First-principles data

ilmenite-type ZnGeO3 in R-3, temperature: 300 / PBEsol / lattice thermal conductivity in its best direction at 300 K by the Boltzmann equation in PBEsol: 9.50 W/(m K) / mean lattice thermal conductivity with one isotope of each element at 300 K by the Boltzmann equation in PBEsol: 8.54 W/(m K) / share of the heat-carrying phonons' scattering that is by four-phonon collisions at 300 K by the Boltzmann equation in PBEsol: 10.8 % / free path beyond which half of the heat is carried at 300 K by the Boltzmann equation in PBEsol: 41.0 nm / lattice thermal conductivity along a at 300 K by the Boltzmann equation in PBEsol: 9.50 W/(m K) / lattice thermal conductivity along b at 300 K by the Boltzmann equation in PBEsol: 9.50 W/(m K)